Computed values

Q: What does HSE06 give for Al<sub>Hf</sub>-Sc<sub>Hf</sub> in HfO<sub>2</sub> (hafnium oxide) in #29?
A: The pair binding energy for (Al<sub>Hf</sub>-Sc<sub>Hf</sub>)[−2] from Al<sub>Hf</sub>[−1] + Sc<sub>Hf</sub>[−1] (energy cost of separating the pair) is -0.08 eV.

Task: estimate the BEEF-vdW result for Pt<sub>3</sub>AgCu<sub>4</sub> in #25 (uniaxial [010] strain of -3%).
Answer: density of states within about 0.2 eV of the Fermi energy 0.465 states/eV per atom

Q: What does TASK give for Ga2AlN3 in Imm2?
A: The calculated difference between the minimum direct gap and the fundamental gap with the TASK functional is 0.00 eV.

Task: estimate the mBEEF result for Ru<sub>2</sub>CuAl<sub>3</sub> in #65.
Answer: density of states within about 0.2 eV of the Fermi energy 0.299 states/eV per atom

Task: estimate the r²SCAN result for LaZnGe<sub>2</sub>Si in #107.
Answer: D<sub>calc</sub> 6.205 g/cm^3, average distance from each atom to its closest neighbor 2.652 angstrom, lattice constant a 4.695 angstrom, cell length c 9.169 angstrom and average nearest-neighbor distance at the 4-coordinate Ge site 2.583 angstrom

Task: estimate the r²SCAN result for the 193Ir Mössbauer spectrum of Mg11Ir4In9 in Cmmm.
Answer: Ir Mössbauer isomer shift with respect to iridium metal -0.31 mm/s

Task: estimate the r2SCAN+U+rVV10 result for NaCdVCl6 in P-31c.
Answer: net magnetization 0.00 μ_B/atom

Task: estimate the HSE06 result for Sr<sub>Hf</sub>-Ti<sub>Hf</sub> in ordered Hf<sub>0.5</sub>Zr<sub>0.5</sub>O<sub>2</sub> in #7 (compositionally ordered alloy).
Answer: pair binding energy for (Sr<sub>Hf</sub>-Ti<sub>Hf</sub>)[−2] from Sr<sub>Hf</sub>[−2] + Ti<sub>Hf</sub>[0] (energy cost of separating the pair) 0.34 eV, pair binding energy for (Sr<sub>Hf</sub>-Ti<sub>Hf</sub>)[−3] from Sr<sub>Hf</sub>[−2] + Ti<sub>Hf</sub>[−1] (energy cost of separating the pair) -0.19 eV and pair binding energy for (Sr<sub>Hf</sub>-Ti<sub>Hf</sub>)[−4] from Sr<sub>Hf</sub>[−2] + Ti<sub>Hf</sub>[−2] (energy cost of separating the pair) -0.44 eV

Q: What does PBEsol give for NaTbO<sub>2</sub> in #74?
A: The largest atomic spin magnetic moment is 5.859 μB and the total energy with respect to the R-3m-ordered phase is 69.34 meV atom⁻¹.

Q: What does MS1 give for Pb3SnSe2Te2 in P4/mmm (+1.5% uniaxial strain along [110])?
A: The volume is 31.6 Å^3/atom.

Task: estimate the r2SCAN+U result for LiNi<sub>6</sub>O<sub>6</sub>F in #139.
Answer: average Bader volume per Li atom 2.9 Å³, average Bader volume per Ni atom 8.3 Å³, average Bader volume per O atom 10.3 Å³ and average Bader volume per F atom 12.3 Å³

Task: estimate the PBEsol result for ordered Sn<sub>0.25</sub>Ge<sub>0.125</sub>Si<sub>0.625</sub> in #111.
Answer: elastic stiffness constant C<sub>44</sub> 55.77 GPa, Poisson's ratio ν<sub>H</sub> in the Hill approximation 0.240, theoretical Vickers hardness (H<sub>v</sub>, empirical model) 6.882 GPa, v<sub>L</sub> (polycrystal) 5.801 km/s, transverse sound velocity v<sub>t</sub> of the polycrystalline aggregate 3.393 km/s and Debye temperature from elastic constants 390.4 K

Task: estimate the r2SCAN+rVV10 result for NaGa5I6 in C2/m.
Answer: energy above the convex hull 102 meV atom⁻¹, cohesion energy 2.55 eV per atom, D<sub>calc</sub> 4.58 g/cm^3 and ΔH<sub>f</sub> (incl. SOC) -0.454 eV per atom

Q: What does r²SCAN give for Ba<sub>2</sub>(BO<sub>3</sub>)Br in #164?
A: The mean Bader effective charge Q<sub>B</sub> of Ba is 1.59 e, the mean Bader effective charge Q<sub>B</sub> of B is 2.39 e, the mean Bader effective charge Q<sub>B</sub> of O is -1.59 e and the mean Bader effective charge Q<sub>B</sub> of Br is -0.81 e.

Task: estimate the r2SCAN+rVV10 result for KScTeSe in R3m (at 600 K).
Answer: lattice thermal conductivity κ<sub>L</sub> of an individual 100 nm crystallite along the a axis 1.8 W/(m K), lattice thermal conductivity κ<sub>L</sub> of an individual 100 nm crystallite along the b axis 1.8 W/(m K) and intragrain lattice thermal conductivity along c for a grain size of 100 nm 1.1 W/(m K)

Task: estimate the r²SCAN result for CaRh<sub>2</sub>Al in #123.
Answer: mean Bader effective charge Q<sub>B</sub> of Ca 1.23 e, mean Bader effective charge Q<sub>B</sub> of Rh -1.57 e and mean Bader effective charge Q<sub>B</sub> of Al 1.91 e

Q: What does r²SCAN give for Mg3IrPd2 in Cmmm?
A: The density of states at the Fermi level with spin-orbit coupling is 0.22 per eV per atom.

Q: What does r²SCAN give for TiAuZn in #194?
A: The orbital-resolved DOS at E<sub>F</sub> for Ti 3d (eV⁻¹ per Ti atom) is 1.11, the orbital-resolved DOS at E<sub>F</sub> for Au 5d (eV⁻¹ per Au atom) is 0.078 and the orbital-resolved DOS at E<sub>F</sub> for Zn 3d (eV⁻¹ per Zn atom) is 0.010.

Task: estimate the r2SCAN+rVV10 result for RbTlCu<sub>2</sub>I<sub>4</sub> in #23.
Answer: volume 36.5 Å^3/atom

Task: estimate the r²SCAN result for BaRh<sub>3</sub>Si<sub>2</sub> in #74.
Answer: plasma energy 3.78 eV, v<sub>F</sub>,rms 5.39 ×10⁵ m/s, resistivity–mean free path product (ρλ) 19.6 ×10⁻¹⁶ Ω m², minimum plasma frequency 2.39 eV, maximum Drude plasma frequency 5.51 eV and resistivity–mean free path product along the best axis 9.51 ×10⁻¹⁶ Ω m²

Q: What does r²SCAN give for Ba<sub>2</sub>Mg<sub>6</sub>Ge<sub>3</sub> in #189 (elements: metals)?
A: The lowest E<sub>f</sub> (antisite pair) is 0.97 eV.

Q: What does Boltzmann equation in r2SCAN, with Al's mass set to 69.7 give for chalcopyrite copper aluminum ditelluride (temperature: 300, grain: 20, mass of: Al, mass: 69.7)?
A: The r2SCAN Boltzmann-transport lattice thermal conductivity κ<sub>lat</sub> at room temperature, averaged over x, y and z, with the mass of one element artificially changed is 10.99 W/(m K), the lattice thermal conductivity along the most conductive direction at room temperature (BTE, r2SCAN, atomic mass of one element changed) is 11.08 W/(m K), the lattice thermal conductivity along the least conductive direction at room temperature (BTE, r2SCAN, one element's atomic mass modified) is 10.94 W/(m K), the κ<sub>L</sub>,max/κ<sub>L</sub>,min at room temperature (r²SCAN, BTE, mass of one element modified) is 1.01, the isotopically pure average lattice thermal conductivity at room temperature (r2SCAN, BTE, one element's mass changed) is 11.17 W/(m K) and the mean relative phonon linewidth at room temperature (BTE, r2SCAN, one element's mass changed) is 1.05 %.

Q: What does r2SCAN+rVV10 give for amorphous TiO<sub>2</sub>-doped HfO<sub>2</sub> (12 mol% TiO<sub>2</sub>) (remark: a learned potential made the glass)?
A: The ε<sub>∞</sub> is 4.59 and the zero-frequency dielectric constant is 21.1.

Task: estimate the r2SCAN+rVV10 result for C<sub>12</sub>H<sub>34</sub>Cl<sub>6</sub>O<sub>14</sub>Tb<sub>2</sub> in #2 (remark: 4f levels left out).
Answer: calculated direct gap E<sub>g</sub>^dir 5.90 eV

Q: What does r2SCAN+rVV10 give for Lu(OH)<sub>2</sub>Cl in #11?
A: The m* of holes at 6° from the a-axis is 0.79 m_0, the effective mass of holes at 6° to the ab-plane normal is 3.8 m_0 and the m<sub>h</sub>* along b is 4.8 m_0.

Task: estimate the r²SCAN result for SrZnC in #12.
Answer: bulk resistivity times mean free path along the axis where the product is largest 181 ×10⁻¹⁶ Ω m²

Task: estimate the r²SCAN result for Ni<sub>5</sub>Pt<sub>3</sub> in #123 (remark: metallic, and in good metals electrons carry most of the heat).
Answer: electronic thermal conductivity at room temperature from the Wiedemann–Franz law (PBEsol) 170 W/(m K), B/G 2.42, longitudinal wave speed c<sub>L</sub> 4.92 km/s, transverse acoustic velocity 2.54 km/s, Debye sound velocity v<sub>D</sub> 2.84 km/s, θ<sub>D</sub> 365 K and minimum lattice thermal conductivity 1.0 W/(m K)

Task: estimate the r²SCAN result for B19 MoRh in #51.
Answer: bulk resistivity times mean free path along the axis where the product is largest 7.40 ×10⁻¹⁶ Ω m²

Q: What does PBE0 give for ordered Mg<sub>0.2</sub>Cd<sub>0.8</sub>S in #160?
A: The calculated smallest direct gap is 3.024 eV, the polycrystalline shear modulus in the Voigt-Reuss-Hill approximation is 19.18 GPa, the VRH Young's modulus is 51.98 GPa, the elastic stiffness constant C<sub>11</sub> is 91.66 GPa, the elastic stiffness constant C<sub>12</sub> is 46.91 GPa and the elastic stiffness constant C<sub>13</sub> is 41.01 GPa.

Task: estimate the isotropic Eliashberg theory in r2SCAN result for Be (beryllium) in #166 (spin-orbit: if heavy).
Answer: T<sub>c</sub> (iso. Eliashberg, r2SCAN, incl. any SOC correction) 0.0 K

Task: estimate the r2SCAN+rVV10 result for Y<sub>3</sub>Ru<sub>2</sub> in #139.
Answer: hyperbolic bandwidth 0.00 eV and mean interband ε″ (800–2500 nm) 29

Q: What does r2SCAN+rVV10 give for the (103) surface of CuBe2GaTe4 in I-4?
A: The surface energy σ is 0.65 J/m2.